CaAlF5 (space group P21/c), electrons
functional: r2SCAN + spin-orbit coupling
Seebeck coefficient at 300 K (doping 1e+18 per cm³): -422 μV/K
Seebeck coefficient at 300 K (doping 1e+19 per cm³): -230 μV/K
Seebeck coefficient at 300 K (doping 1e+20 per cm³): -75 μV/K

orthorhombic CuPSe (space group Pnma), CB electrons
functional: r2SCAN + spin-orbit coupling
remark: The undoped crystal's own electrons and holes change the coefficient by 10 μV/K or more up to 10²¹ per cm³ at 300 K, up to 10²¹ at 600 K and up to 10²¹ at 900 K, and the second set's often at heavier doping and lower temperature too. Those values hang on the overlap, and on giving electrons and holes the same relaxation time. r2SCAN can close a real gap
Seebeck coefficient at 300 K (doping 1e+18 per cm³): -20 μV/K
Seebeck coefficient at 300 K (doping 1e+19 per cm³): -20 μV/K
Seebeck coefficient at 300 K (doping 1e+20 per cm³): -22 μV/K
Seebeck coefficient at 300 K (doping 1e+21 per cm³): -23 μV/K

triclinic C6H16N2O10Te2V2 (space group P-1), hole-type charge carriers
functional: r2SCAN + spin-orbit coupling
Seebeck coefficient at 300 K (doping 1e+18 per cm³): 636 μV/K
Seebeck coefficient at 300 K (doping 1e+19 per cm³): 437 μV/K
Seebeck coefficient at 300 K (doping 1e+20 per cm³): 242 μV/K
Seebeck coefficient at 300 K (doping 1e+21 per cm³): 66 μV/K

monoclinic AsS2 (space group C2), CB electrons
functional: r2SCAN + spin-orbit coupling
Seebeck coefficient at 300 K (doping 1e+18 per cm³): -513 μV/K
Seebeck coefficient at 300 K (doping 1e+19 per cm³): -319 μV/K
Seebeck coefficient at 300 K (doping 1e+20 per cm³): -154 μV/K
Seebeck coefficient at 300 K (doping 1e+21 per cm³): -73 μV/K

rhombohedral PbCsF3, CB electrons
functional: r2SCAN + spin-orbit coupling
Seebeck coefficient at 300 K (doping 1e+18 per cm³): -471 μV/K
Seebeck coefficient at 300 K (doping 1e+19 per cm³): -274 μV/K
Seebeck coefficient at 300 K (doping 1e+20 per cm³): -92 μV/K
Seebeck coefficient at 300 K (doping 1e+21 per cm³): -21 μV/K

omeiite (OsAs2) (space group Pnnm), electrons
functional: r2SCAN + spin-orbit coupling
remark: The undoped crystal's own electrons and holes change the coefficient by 10 μV/K or more up to 10¹⁸ per cm³ at 600 K and up to 10¹⁹ at 900 K, and the second set's often at heavier doping and lower temperature too. Those values hang on the gap, and on giving electrons and holes the same relaxation time. r2SCAN usually makes a gap too narrow. HSE06 gives these bands a gap of 1.20 eV
Seebeck coefficient at 300 K (doping 1e+18 per cm³): -605 μV/K
Seebeck coefficient at 300 K (doping 1e+19 per cm³): -408 μV/K
Seebeck coefficient at 300 K (doping 1e+20 per cm³): -222 μV/K
Seebeck coefficient at 300 K (doping 1e+21 per cm³): -83 μV/K

K3(B12H12)Br (space group R-3m), holes
functional: HSE06 + spin-orbit coupling
Seebeck coefficient at 300 K (doping 1e+18 per cm³): 719 μV/K
Seebeck coefficient at 300 K (doping 1e+19 per cm³): 520 μV/K
Seebeck coefficient at 300 K (doping 1e+20 per cm³): 323 μV/K
Seebeck coefficient at 300 K (doping 1e+21 per cm³): 127 μV/K

monoclinic YLiSiO4 (space group P2_1/c), CB electrons
functional: HSE06 + spin-orbit coupling
Seebeck coefficient at 300 K (doping 1e+18 per cm³): -422 μV/K
Seebeck coefficient at 300 K (doping 1e+19 per cm³): -230 μV/K
Seebeck coefficient at 300 K (doping 1e+20 per cm³): -79 μV/K